DFT results

## Pd2Ag3Au6 in C2/m
r²SCAN results
single-crystal elastic constant C46: 9.1 GPa

## LaMn2GeC in Cmcm
r²SCAN results
single-crystal elastic constant C11: 165 GPa
single-crystal elastic constant C12: 42.8 GPa
single-crystal elastic constant C13: 73.6 GPa
single-crystal elastic constant C22: 162 GPa
single-crystal elastic constant C23: 29.7 GPa
single-crystal elastic constant C33: 172 GPa

## LaMgZn2Ge2 in P-3m1
r²SCAN results
single-crystal elastic constant C11: 107 GPa
single-crystal elastic constant C12: 64.3 GPa
single-crystal elastic constant C13: 52.4 GPa
single-crystal elastic constant C33: 107 GPa
single-crystal elastic constant C44: 52.7 GPa
single-crystal elastic constant C14: 18.9 GPa

## Sc2Ta3C4 in C2/m
r²SCAN results
single-crystal elastic constant C11: 422 GPa
single-crystal elastic constant C12: 119 GPa
single-crystal elastic constant C13: 116 GPa
single-crystal elastic constant C22: 478 GPa
single-crystal elastic constant C23: 94.0 GPa
single-crystal elastic constant C33: 376 GPa

## Zr2AlSn3 in Amm2
r²SCAN results
single-crystal elastic constant C11: 185 GPa
single-crystal elastic constant C12: 92.0 GPa
single-crystal elastic constant C13: 49.9 GPa
single-crystal elastic constant C22: 172 GPa
single-crystal elastic constant C23: 50.8 GPa
single-crystal elastic constant C33: 140 GPa

## Sc3PTe in P2_1/m
r²SCAN results
single-crystal elastic constant C44: 56.0 GPa
single-crystal elastic constant C55: 40.2 GPa
single-crystal elastic constant C66: 57.7 GPa
single-crystal elastic constant C15: 7.4 GPa
single-crystal elastic constant C25: -1.9 GPa
single-crystal elastic constant C35: -6.0 GPa

## LaNi4In in Cmmm
r²SCAN results
single-crystal elastic constant C44: 27.9 GPa
single-crystal elastic constant C55: 95.2 GPa
single-crystal elastic constant C66: 46.6 GPa

## CaYCu2Si2 in P-3m1
r²SCAN results
single-crystal elastic constant C11: 177 GPa
single-crystal elastic constant C12: 67.6 GPa
single-crystal elastic constant C13: 45.3 GPa
single-crystal elastic constant C33: 106 GPa
single-crystal elastic constant C44: 49.9 GPa
single-crystal elastic constant C14: -0.4 GPa

## Sc6Zn23Si in Fm-3m
r²SCAN results
single-crystal elastic constant C11: 131 GPa
single-crystal elastic constant C12: 75.9 GPa
single-crystal elastic constant C44: 69.6 GPa

## CrMn2AsN in I-42m
r²SCAN results
single-crystal elastic constant C11: 135 GPa
single-crystal elastic constant C12: 36.6 GPa
single-crystal elastic constant C13: 71.8 GPa
single-crystal elastic constant C33: 185 GPa
single-crystal elastic constant C44: 45.2 GPa
single-crystal elastic constant C66: 70.5 GPa

## CaAgIn6 in Cmmm
r²SCAN results
single-crystal elastic constant C44: 1.3 GPa
single-crystal elastic constant C55: 21.9 GPa
single-crystal elastic constant C66: 1.7 GPa

## Ca3BiO3Cl3 in Pnma
r²SCAN results
single-crystal elastic constant C11: 98.8 GPa
single-crystal elastic constant C12: 44.2 GPa
single-crystal elastic constant C13: 14.1 GPa
single-crystal elastic constant C22: 105 GPa
single-crystal elastic constant C23: 30.8 GPa
single-crystal elastic constant C33: 48.7 GPa

## VP2O7 in P2_1
r2SCAN+U and HSE06 results
single-crystal elastic constant C11: 185 GPa
single-crystal elastic constant C12: 50.7 GPa
single-crystal elastic constant C13: 48.6 GPa
single-crystal elastic constant C22: 111 GPa
single-crystal elastic constant C23: 74.0 GPa
single-crystal elastic constant C33: 109 GPa

## Ba2F5 in Ibam
r²SCAN results
single-crystal elastic constant C44: 26.6 GPa
single-crystal elastic constant C55: 29.5 GPa
single-crystal elastic constant C66: 26.0 GPa

## ScMn4Al8 in I4/mmm
r²SCAN results
single-crystal elastic constant C11: 243 GPa
single-crystal elastic constant C12: 31.0 GPa
single-crystal elastic constant C13: 34.4 GPa
single-crystal elastic constant C33: 205 GPa
single-crystal elastic constant C44: 76.3 GPa
single-crystal elastic constant C66: 76.7 GPa

## CaYO(BO3) in Pnma
r²SCAN results
single-crystal elastic constant C11: 201 GPa
single-crystal elastic constant C12: 75.3 GPa
single-crystal elastic constant C13: 76.9 GPa
single-crystal elastic constant C22: 169 GPa
single-crystal elastic constant C23: 54.5 GPa
single-crystal elastic constant C33: 149 GPa

## tantalum diphosphide (TaP2) in C2/m
r²SCAN results
single-crystal elastic constant C11: 404 GPa
single-crystal elastic constant C12: 58.4 GPa
single-crystal elastic constant C13: 111 GPa
single-crystal elastic constant C22: 294 GPa
single-crystal elastic constant C23: 101 GPa
single-crystal elastic constant C33: 326 GPa

## ZrPd5P in P4/mmm
r²SCAN results
single-crystal elastic constant C11: 233 GPa
single-crystal elastic constant C12: 172 GPa
single-crystal elastic constant C13: 137 GPa
single-crystal elastic constant C33: 265 GPa
single-crystal elastic constant C44: 54.1 GPa
single-crystal elastic constant C66: 88.8 GPa

## La4IrSe2S in P2/m
r2SCAN+rVV10 results
single-crystal elastic constant C44: 52.2 GPa
single-crystal elastic constant C55: 29.9 GPa
single-crystal elastic constant C66: 37.2 GPa
single-crystal elastic constant C15: 1.0 GPa
single-crystal elastic constant C25: 14.0 GPa
single-crystal elastic constant C35: 4.6 GPa

## monoclinic Gd2O3 in C2/m
r²SCAN results
single-crystal elastic constant C46: 6.7 GPa

## Y2Ir2Ga in C2/c
r²SCAN results
single-crystal elastic constant C46: 0.1 GPa

## HfGeS in P4/nmm
r²SCAN results
single-crystal elastic constant C11: 246 GPa
single-crystal elastic constant C12: 74.2 GPa
single-crystal elastic constant C13: 76.1 GPa
single-crystal elastic constant C33: 257 GPa
single-crystal elastic constant C44: 81.4 GPa
single-crystal elastic constant C66: 114 GPa

## Cu3Ni3S8 in R-3m
r²SCAN results
single-crystal elastic constant C11: 167 GPa
single-crystal elastic constant C12: 83.8 GPa
single-crystal elastic constant C13: 74.1 GPa
single-crystal elastic constant C33: 165 GPa
single-crystal elastic constant C44: 27.2 GPa
single-crystal elastic constant C14: 8.3 GPa

## BiSbTe3 in P2/m
r2SCAN+rVV10 results
single-crystal elastic constant C44: 20.0 GPa
single-crystal elastic constant C55: 18.8 GPa
single-crystal elastic constant C66: 26.9 GPa
single-crystal elastic constant C15: 9.5 GPa
single-crystal elastic constant C25: -10.2 GPa
single-crystal elastic constant C35: -0.6 GPa